MnCo2PtN in P4/mmm / DFT (r2SCAN) / number of 3d electrons per manganese atom in filled states: 5.5 / occupied Mn 3d band center relative to the Fermi level: -2.87 eV / number of 3d electrons per cobalt atom in filled states: 7.6 / occupied Co 3d band center relative to the Fermi level: -2.47 eV / number of 5d electrons per platinum atom in filled states: 9.2 / occupied Pt 5d band center relative to the Fermi level: -3.16 eV
SrAg3Ge2 in C2/m / DFT (r2SCAN) / number of 4d electrons per silver atom in filled states: 9.8 / occupied Ag 4d band center relative to the Fermi level: -4.92 eV / number of 4s electrons per germanium atom in filled states: 1.6 / occupied Ge 4s band center relative to the Fermi level: -8.49 eV / number of 4p electrons per germanium atom in filled states: 3.5 / occupied Ge 4p band center relative to the Fermi level: -2.52 eV
NASICON-type AgZr2(PO4)3 / DFT (r2SCAN) / number of 4d electrons per silver atom in filled states: 10 / occupied Ag 4d band center relative to the valence band maximum: -0.88 eV / number of 4d electrons per zirconium atom in filled states: 1.7 / occupied Zr 4d band center relative to the valence band maximum: -4.55 eV / number of 3p electrons per phosphorus atom in filled states: 1.0 / occupied P 3p band center relative to the valence band maximum: -5.64 eV
PdBi2 in I4/mmm / r2SCAN+rVV10 / number of 4d electrons per palladium atom in filled states: 9.3 / occupied Pd 4d band center relative to the Fermi level: -3.44 eV / number of 6s electrons per bismuth atom in filled states: 1.9 / occupied Bi 6s band center relative to the Fermi level: -11.10 eV / number of 6p electrons per bismuth atom in filled states: 3.1 / occupied Bi 6p band center relative to the Fermi level: -3.45 eV
MgNiMoO(PO4)2 in Pnma / r2SCAN+U / number of 2p electrons per oxygen atom in filled states: 5.1 / occupied O 2p band center relative to the valence band maximum: -4.71 eV
La2Pd2Au in Cmmm / DFT (r2SCAN) / number of 5d electrons per gold atom in filled states: 9.6 / occupied Au 5d band center relative to the Fermi level: -4.64 eV
AgNiCo4S8 in F-43m / DFT (r2SCAN) / number of 4d electrons per silver atom in filled states: 9.6 / occupied Ag 4d band center relative to the Fermi level: -4.54 eV / number of 3d electrons per nickel atom in filled states: 8.6 / occupied Ni 3d band center relative to the Fermi level: -2.35 eV / number of 3d electrons per cobalt atom in filled states: 7.7 / occupied Co 3d band center relative to the Fermi level: -1.93 eV
BaNi2Ga2 in Fddd / DFT (r2SCAN) / number of 5p electrons per barium atom in filled states: 5.9 / occupied Ba 5p band center relative to the Fermi level: -13.55 eV / number of 3d electrons per nickel atom in filled states: 8.9 / occupied Ni 3d band center relative to the Fermi level: -1.87 eV / number of 4s electrons per gallium atom in filled states: 1.5 / occupied Ga 4s band center relative to the Fermi level: -6.42 eV
Ca4AuSn3 in P4/mmm / DFT (r2SCAN) / number of 5d electrons per gold atom in filled states: 9.8 / occupied Au 5d band center relative to the Fermi level: -4.73 eV / number of 5s electrons per tin atom in filled states: 1.7 / occupied Sn 5s band center relative to the Fermi level: -7.14 eV / number of 5p electrons per tin atom in filled states: 3.5 / occupied Sn 5p band center relative to the Fermi level: -1.98 eV
Rb3Cu8S6 in C2/m / DFT (r2SCAN) / number of 4p electrons per rubidium atom in filled states: 6.0 / occupied Rb 4p band center relative to the Fermi level: -11.77 eV / number of 3d electrons per copper atom in filled states: 9.7 / occupied Cu 3d band center relative to the Fermi level: -2.42 eV / number of 3p electrons per sulfur atom in filled states: 5.1 / occupied S 3p band center relative to the Fermi level: -3.85 eV
Ca2Ga2Al in C2/m / DFT (r2SCAN) / number of 4s electrons per gallium atom in filled states: 1.3 / occupied Ga 4s band center relative to the Fermi level: -6.15 eV / number of 4p electrons per gallium atom in filled states: 2.8 / occupied Ga 4p band center relative to the Fermi level: -1.98 eV / number of 3p electrons per aluminum atom in filled states: 2.4 / occupied Al 3p band center relative to the Fermi level: -2.92 eV
Y3Zr4 in P6_3/m / DFT (r2SCAN) / number of 4d electrons per yttrium atom in filled states: 2.1 / occupied Y 4d band center relative to the Fermi level: -1.06 eV / number of 4d electrons per zirconium atom in filled states: 3.0 / occupied Zr 4d band center relative to the Fermi level: -1.16 eV
K3La3TiS8 in R-3m / r2SCAN+rVV10 / number of 3p electrons per potassium atom in filled states: 6.0 / occupied K 3p band center relative to the valence band maximum: -12.59 eV / number of 5d electrons per lanthanum atom in filled states: 1.7 / number of 4f electrons per lanthanum atom in filled states: 0.2 / occupied La 4f band center relative to the valence band maximum: -0.81 eV / number of 3d electrons per titanium atom in filled states: 2.5
Sr6InCr(BO3)6 in R-3 / r2SCAN+U / number of 2p electrons per boron atom in filled states: 1.0 / occupied B 2p band center relative to the valence band maximum: -4.61 eV / number of 2p electrons per oxygen atom in filled states: 5.1 / occupied O 2p band center relative to the valence band maximum: -2.91 eV
C6N3S2F8 in P-1 / r2SCAN+rVV10 / number of 2p electrons per carbon atom in filled states: 1.7 / occupied C 2p band center relative to the valence band maximum: -8.23 eV / number of 2p electrons per nitrogen atom in filled states: 3.3 / occupied N 2p band center relative to the valence band maximum: -4.99 eV / number of 3p electrons per sulfur atom in filled states: 3.5 / occupied S 3p band center relative to the valence band maximum: -4.74 eV
Sc3Ir4Al8 in Fm-3m / DFT (r2SCAN) / number of 3d electrons per scandium atom in filled states: 1.9 / occupied Sc 3d band center relative to the Fermi level: -2.28 eV / number of 5d electrons per iridium atom in filled states: 8.2 / occupied Ir 5d band center relative to the Fermi level: -3.30 eV / number of 3p electrons per aluminum atom in filled states: 2.3 / occupied Al 3p band center relative to the Fermi level: -3.90 eV
ordered In0.25Ga0.5Al0.25 in P4/mmm / DFT (r2SCAN) / number of 5s electrons per indium atom in filled states: 1.2 / occupied In 5s band center relative to the Fermi level: -4.60 eV / number of 5p electrons per indium atom in filled states: 1.7 / occupied In 5p band center relative to the Fermi level: -4.21 eV / number of 4s electrons per gallium atom in filled states: 1.3 / occupied Ga 4s band center relative to the Fermi level: -5.21 eV
Tl2SiTe3 in P-1 / r2SCAN+rVV10 / number of 6s electrons per thallium atom in filled states: 1.9 / occupied Tl 6s band center relative to the valence band maximum: -4.82 eV / number of 6p electrons per thallium atom in filled states: 1.1 / number of 3p electrons per silicon atom in filled states: 2.5 / number of 5s electrons per tellurium atom in filled states: 1.8 / occupied Te 5s band center relative to the valence band maximum: -10.56 eV
cubic CsSnBr3 in Pm-3m / r2SCAN+rVV10 / number of 5p electrons per cesium atom in filled states: 6.0 / occupied Cs 5p band center relative to the valence band maximum: -9.72 eV / number of 5s electrons per tin atom in filled states: 1.9 / occupied Sn 5s band center relative to the valence band maximum: -6.68 eV / number of 5p electrons per tin atom in filled states: 1.6 / number of 4p electrons per bromine atom in filled states: 5.5
C18H16MnN5O4 in P-1 / r2SCAN+rVV10 / number of 2p electrons per nitrogen atom in filled states: 3.3 / occupied N 2p band center relative to the valence band maximum: -4.78 eV / number of 1s electrons per hydrogen atom in filled states: 0.7 / occupied H 1s band center relative to the valence band maximum: -6.27 eV
CaScZnGa in F-43m / DFT (r2SCAN) / number of 3d electrons per scandium atom in filled states: 1.9 / occupied Sc 3d band center relative to the Fermi level: -1.62 eV / number of 3d electrons per zinc atom in filled states: 10 / occupied Zn 3d band center relative to the Fermi level: -7.43 eV / number of 4s electrons per gallium atom in filled states: 1.5 / occupied Ga 4s band center relative to the Fermi level: -6.22 eV
C13H14BrNO3 in C2 / r2SCAN+rVV10 / number of 2p electrons per carbon atom in filled states: 2.7 / occupied C 2p band center relative to the valence band maximum: -4.61 eV / number of 1s electrons per hydrogen atom in filled states: 0.7 / occupied H 1s band center relative to the valence band maximum: -5.09 eV / number of 2p electrons per oxygen atom in filled states: 4.5 / occupied O 2p band center relative to the valence band maximum: -3.41 eV
ThV4O12 in I41/acd / DFT (r2SCAN) / number of 6d electrons per thorium atom in filled states: 1.2 / occupied Th 6d band center relative to the valence band maximum: -2.97 eV / number of 5f electrons per thorium atom in filled states: 0.5 / occupied Th 5f band center relative to the valence band maximum: -1.85 eV / number of 3d electrons per vanadium atom in filled states: 2.9 / occupied V 3d band center relative to the valence band maximum: -3.02 eV
Y3Cu8In in R3m / DFT (r2SCAN) / number of 4d electrons per yttrium atom in filled states: 2.4 / occupied Y 4d band center relative to the Fermi level: -2.47 eV / number of 3d electrons per copper atom in filled states: 9.7 / occupied Cu 3d band center relative to the Fermi level: -3.20 eV / number of 5s electrons per indium atom in filled states: 1.2 / occupied In 5s band center relative to the Fermi level: -6.06 eV
BiP3O9 in P2_1/c / DFT (r2SCAN) / number of 6s electrons per bismuth atom in filled states: 1.9 / occupied Bi 6s band center relative to the valence band maximum: -7.34 eV / number of 6p electrons per bismuth atom in filled states: 1.1 / occupied Bi 6p band center relative to the valence band maximum: -4.97 eV / number of 3p electrons per phosphorus atom in filled states: 1.1 / occupied P 3p band center relative to the valence band maximum: -5.91 eV
MnGa2AlS6 in C2/c / DFT (r2SCAN) / number of 3d electrons per manganese atom in filled states: 5.2 / occupied Mn 3d band center relative to the valence band maximum: -3.27 eV / number of 4s electrons per gallium atom in filled states: 0.9 / occupied Ga 4s band center relative to the valence band maximum: -8.23 eV / number of 4p electrons per gallium atom in filled states: 1.7 / number of 3p electrons per aluminum atom in filled states: 1.7
GaHf3N2 in P6_3/mmc / DFT (r2SCAN) / number of 4s electrons per gallium atom in filled states: 1.1 / occupied Ga 4s band center relative to the Fermi level: -6.29 eV / number of 4p electrons per gallium atom in filled states: 2.2 / occupied Ga 4p band center relative to the Fermi level: -2.70 eV / number of 5d electrons per hafnium atom in filled states: 2.6 / occupied Hf 5d band center relative to the Fermi level: -3.38 eV
Sc4Ti2Ge3N3 in C2/c / DFT (r2SCAN) / number of 4p electrons per germanium atom in filled states: 3.0 / occupied Ge 4p band center relative to the Fermi level: -3.11 eV / number of 2p electrons per nitrogen atom in filled states: 4.2 / occupied N 2p band center relative to the Fermi level: -4.78 eV
NiPd3Sb2 in Ibam / DFT (r2SCAN) / number of 5p electrons per antimony atom in filled states: 3.3 / occupied Sb 5p band center relative to the Fermi level: -4.26 eV
Ni6Pt2Sb in P-1 / DFT (r2SCAN) / number of 5p electrons per antimony atom in filled states: 3.6 / occupied Sb 5p band center relative to the Fermi level: -5.50 eV
Fe2Pt4Cu3 in C2/m / DFT (r2SCAN) / number of 3d electrons per iron atom in filled states: 6.4 / occupied Fe 3d band center relative to the Fermi level: -3.80 eV / number of 5d electrons per platinum atom in filled states: 9.1 / occupied Pt 5d band center relative to the Fermi level: -3.63 eV / number of 3d electrons per copper atom in filled states: 9.7 / occupied Cu 3d band center relative to the Fermi level: -2.76 eV
GdTa3O9 in P-1 / DFT (r2SCAN) / number of 2p electrons per oxygen atom in filled states: 4.9 / occupied O 2p band center relative to the valence band maximum: -2.32 eV